PBE+U predicts that Eu₂CdSi₃ (space group Fddd, no. 70) (remark: another spin order may be lower) has a total spin moment of 14.38 μB per formula unit.